Simulation summary

HgTe in P42/mnm, No. 136 by MS-PBEl => cell volume 298.5 Å³, number of atoms in the cell 8
TaNi2Al in Fm-3m by hybrid DFT (HSE06) => conventional cell volume (Z = 4) 208.9 Å³
GaMnNb in I4mm, No. 107 by DFT (r2SCAN) (remark: doubtful: it relaxed to a cell whose proportions differ from the given one's by over 8%) => cell volume (6 atoms) 92.24 Å³
C4Si3Ti in P3m1, No. 156 by DFT (LDA) => volume of the conventional unit cell 86.28 Å³, number of atoms in the cell 8
Mg3Pb2S4Se in R3m, No. 160 by DFT (r2SCAN) => conventional cell volume (hexagonal axes) 827.7 Å³, number of formula units Z 3
BiTe in R-3m, No. 166 by DFT (r2SCAN) => volume of the unit cell (hexagonal axes, 96 atoms) 3451 Å³
Fe6PbSi in R-3m, No. 166 by WC => conventional cell volume (hexagonal axes) 295.5 Å³, number of atoms in the cell 24
TaMoNiAl in F-43m by SOGGA11 => unit-cell volume 242.7 Å³, number of formula units Z 4
Sr2AlTaO6 in P4/mmm by DFT (r2SCAN) => unit-cell volume 120.8 Å³, number of formula units Z 1
F7InSc2 in Cmmm, No. 65 by DFT (r2SCAN) => conventional cell volume 287.5 Å³, number of atoms in the cell 20, volume per atom 14.37 Å³
ordered Zr0.5Ti0.5O2 in P2/c, No. 13 by DFT (r2SCAN) => volume of the conventional unit cell (12 atoms) 154.3 Å³, volume per atom 12.86 Å³
Bi4Pt in P4/nbm, No. 125 by PET-OMat-S (machine-learned potential) => unit cell volume 286.1 Å³, number of atoms in the cell 10, volume per atom 28.61 Å³
InGaSSe in P63mc by PBE+D3(BJ) => cell volume 202.1 Å³, number of formula units Z 2
ordered AlP0.75As0.25 in Amm2, No. 38 by DFT (r2SCAN) => volume of the unit cell (16 atoms) 336.8 Å³
InS6Sr2V in Pmm2, No. 25 by PET-OMAD-S (machine-learned potential) => volume of the conventional unit cell (10 atoms) 238.7 Å³
Zr2S in P63/mmc by DFT-PBEsol => volume of the unit cell (Z = 2) 118.4 Å³, volume per atom 19.73 Å³
rock salt CaS in Fm-3m, No. 225 by PET-OMAD-S+D3(BJ) (machine-learned potential) => cell volume V (Z = 4) 171.5 Å³
MnO3Sr in Pnma, No. 62 by DFT (r2SCAN) => conventional cell volume 250.2 Å³, number of formula units Z 4
BiLiOSe in P4/nmm, No. 129 by DFT (r2SCAN) => volume of the conventional unit cell (Z = 2) 142.1 Å³, volume per atom 17.77 Å³
AlInSb2 in R3m, No. 160 by PET-MAD-S 1.6 (machine-learned potential) => cell volume (hexagonal axes) 385.8 Å³, number of formula units Z 3
NbCoAs in Pnma by DFT (r2SCAN) => cell volume 167.2 Å³, number of atoms in the cell 12
tetragonal O3W in P4/ncc, No. 130 by DFT-PBEsol (remark: doubtful: the cell's symmetry or starting geometry may have kept it from a lower structure) => unit cell volume (16 atoms) 223.0 Å³
AcO3Ti in Pnma, No. 62 by DFT (r2SCAN) => volume of the conventional unit cell 258.4 Å³, number of atoms in the cell 20
Ga4IrPtSr2 in Amm2, No. 38 by DFT (r2SCAN) => volume of the unit cell (16 atoms) 345.9 Å³
Y2CuAgC in P4/mmm by HISS => unit-cell volume 95.73 Å³, number of formula units Z 1
CoRbSe2 in C2/c, No. 15 by DFT-PBEsol => unit-cell volume 419.8 Å³, number of formula units Z 4
TiFeSn in P63/mmc by PET-OMat-S (machine-learned potential) => volume of the conventional unit cell (Z = 2) 96.71 Å³
GeMgSb2 in Pna21, No. 33 by BLYP+D3 => volume of the unit cell (Z = 4) 518.6 Å³
CdCu2PbS2Se2 in Fmm2, No. 42 by HISS => cell volume V (32 atoms) 749.5 Å³
C2Hf3 in P4/mbm, No. 127 by DFT-PBEsol => volume of the conventional unit cell 132.8 Å³, number of formula units Z 2
As4HfSc7 in I-42m, No. 121 by SevenNet-0 (machine-learned potential) => cell volume 491.6 Å³, number of formula units Z 2, volume per atom 20.48 Å³
CoFeVZn in F-43m, No. 216 by DFT (r2SCAN) => volume of the conventional unit cell (16 atoms) 190.2 Å³, volume per atom 11.89 Å³